Calculated properties

| compound | space group | case | theory | remark | result |
|---|---|---|---|---|---|
| tetragonal Ta-Mn-Ru compound TaMnRu2 | #123 | - | r²SCAN | - | average Bader charge of Ta 1.32 e; average Bader charge of Mn 0.68 e; average Bader charge of Ru -1.00 e |
| trigonal NiGaTeO6 | #163 | - | r²SCAN+U | - | Pugh's ductility index (B/G) 2.01; longitudinal speed of sound 6.48 km/s; transverse wave speed cT 3.54 km/s; mean acoustic wave velocity 3.95 km/s; TD 534 K; glass limit of κ_lat 1.6 W/m-K |
| tetragonal barium lanthanum copper sulfide BaLa2CuS5 | #140 | - | r²SCAN | - | theoretical VBM–CBM gap 0.00 eV |
| alpha-zirconium tetrafluoride | - | at 600 K | r²SCAN | - | κL along a in a single 100 nm grain 2.2 W/m-K; grain-interior phonon thermal conductivity parallel to b at 100 nm grain size 2.2 W/m-K; lattice thermal conductivity along the c axis within a single 100 nm grain 2.9 W/m-K |
| monoclinic Na3LiNiRuO6 | #5 | - | HSE06 | - | maximum absolute local magnetic moment on Ru (atomic-sphere integration) 1.63 μB; maximum absolute local magnetic moment on Ni (atomic-sphere integration) 0.98 μB; maximum absolute local magnetic moment on O (atomic-sphere integration) 0.23 μB |
| B2 RhAl | Pm-3m | +2% biaxial strain in the (111) plane | SCAN | - | D(E) averaged from about 0.2 eV below to about 0.2 eV above EF 0.258 states/eV per atom; mean Fermi velocity ⟨vF⟩ 5.714 10⁵ m/s; E_strain 13.61 meV atom⁻¹; mean biaxial stress (tension positive) 8.250 GPa |
| rhombohedral ThOHI | #166 | - | LDA | without LO-TO splitting | maximum zone-center phonon frequency (no LO-TO splitting) 1266 cm^-1 |
| a-ZrYON (26.1 at.% Zr, 14.7 at.% Y, 29.6 at.% O and 29.6 at.% N) | - | - | r²SCAN+rVV10 | a learned potential made the glass | volumetric mass density 5.33 g/cc |